Calculated properties

monoclinic Ga2O3, point defect V_Ga, site 4i at 0.09 0 0.29, in the growth that favours it most by r²SCAN with HSE06 band edges (remark: further charges may be stable) -> energy of defect formation with the Fermi level at the gap centre 5.36 eV
trigonal CsScMo2O8 in P-3m1, No. 164, point defect O_i, in the growth that favours it most by r²SCAN with HSE06 band edges -> energy of defect formation with the Fermi level at the gap centre 2.31 eV
SrGaTaO5 in C2/c, Ga vacancy, in the growth that favours it most by r²SCAN with HSE06 band edges (remark: further charges may be stable) -> energy of defect formation with the Fermi level at the gap centre 2.49 eV
rhombohedral ZnPdF6 in R-3, No. 148, point defect V_F, in the growth that favours it most by r²SCAN with HSE06 band edges -> energy of defect formation with the Fermi level at the gap centre 1.21 eV
BaGa2Si2O8 in C2/c, K on Ba's site, in the growth that favours it most by r²SCAN with HSE06 band edges (remark: further charges may be stable) -> energy of defect formation with the Fermi level at the gap centre 0.42 eV
rhombohedral BaGeF6 in R-3m, No. 166, point defect Cr_Ge, in the growth that favours it most by r²SCAN with HSE06 band edges (remark: Its formation energy is below zero at every Fermi level, so either the crystal takes up this defect in bulk, or a competing phase that would limit it isn't listed) -> energy of defect formation with the Fermi level at the gap centre -0.28 eV
cubic HfOS in P2_13, No. 198, point defect V_Hf, in the growth that favours it most by r²SCAN with HSE06 band edges (remark: further charges may be stable) -> energy of defect formation with the Fermi level at the gap centre 3.98 eV
cubic Sr(NO3)2 in Pa-3, No. 205, point defect F_O, in equilibrium with the phases into which the crystal would decompose by r²SCAN with HSE06 band edges -> energy of defect formation with the Fermi level at the gap centre 2.44 eV
rhombohedral SrCaNF in R3m, No. 160, point defect La_Sr, in the growth that favours it most by r²SCAN with HSE06 band edges (remark: further charges may be stable) -> energy of defect formation with the Fermi level at the gap centre -0.33 eV
As2O5 in P41212, interstitial Cu, in equilibrium with the phases into which the crystal would decompose by r²SCAN with HSE06 band edges (remark: further charges may be stable) -> energy of defect formation with the Fermi level at the gap centre 0.68 eV
monoclinic Cs3Tb2DyS6 in C2/m, No. 12, point defect Pm_Tb, in the growth that favours it most by r²SCAN+rVV10 with HSE06 band edges -> energy of defect formation with the Fermi level at the gap centre 0.01 eV
monoclinic Sr6SeS5 in C2/m, No. 12, point defect Fe_Sr, site 8j at 0.25 0.33 0.75, in the growth that favours it most by r²SCAN+rVV10 with HSE06 band edges -> energy of defect formation with the Fermi level at the gap centre 1.47 eV
CaV2O6 in C2/m, interstitial H, in the growth that favours it most by r²SCAN with HSE06 band edges -> energy of defect formation with the Fermi level at the gap centre -0.29 eV
monoclinic Pb2CuO(PO4)(SO4) in P2_1/m, No. 11, point defect V_O, site 2e at 0.11 0.25 0.58, in equilibrium with the phases into which the crystal would decompose by r²SCAN with HSE06 band edges (remark: further charges may be stable) -> energy of defect formation with the Fermi level at the gap centre 1.29 eV
tetragonal In2AlAs3 in I-4m2, No. 119, point defect Al_In, in the growth that favours it most by r²SCAN+rVV10 with HSE06 band edges -> energy of defect formation with the Fermi level at the gap centre 0.06 eV
monoclinic GeSeS in P2_1/c, No. 14, point defect N_S, in the growth that favours it most by r²SCAN+rVV10 with HSE06 band edges -> energy of defect formation with the Fermi level at the gap centre 2.57 eV
monoclinic PdGeS3 in C2/m, No. 12, point defect S_i, in the growth that favours it most by r²SCAN+rVV10 with HSE06 band edges (remark: further charges may be stable) -> energy of defect formation with the Fermi level at the gap centre 1.86 eV
tetragonal ordered AlSb0.5As0.5 in P-4m2, No. 115, point defect As_i, in the growth that favours it most by r²SCAN+rVV10 with HSE06 band edges -> energy of defect formation with the Fermi level at the gap centre 3.18 eV
rhombohedral ordered In0.5Al0.5Sb in R3m, No. 160, point defect Mg_In, in the growth that favours it most by r²SCAN+rVV10 with HSE06 band edges -> energy of defect formation with the Fermi level at the gap centre 0.15 eV
tetragonal Nd10S19 in P4_2/n, No. 86, point defect Cl_S, site 2a at 0.25 0.25 0.25, in the growth that favours it most by r²SCAN with HSE06 band edges -> energy of defect formation with the Fermi level at the gap centre 0.18 eV
tetragonal Ga2GeTe in I-42d, No. 122, point defect Te_Ge, in the growth that favours it most by r²SCAN+rVV10 with HSE06 band edges (remark: further charges may be stable) -> energy of defect formation with the Fermi level at the gap centre 1.32 eV
tetragonal ZnBeSi2N4 in I-4, No. 82, point defect Pm_Zn, in the growth that favours it most by r²SCAN with HSE06 band edges (remark: further charges may be stable) -> energy of defect formation with the Fermi level at the gap centre 3.66 eV
monoclinic Ba2TiO4, point defect V_Ba, site 4e at 0.31 0.16 0.07, in the growth that favours it most by r²SCAN with HSE06 band edges (remark: further charges may be stable) -> energy of defect formation with the Fermi level at the gap centre 0.23 eV
orthorhombic MgSe2O5 in Pbcn, No. 60, point defect N_O, site 4c at 0 0.43 0.25, in the growth that favours it most by r²SCAN with HSE06 band edges -> energy of defect formation with the Fermi level at the gap centre 3.02 eV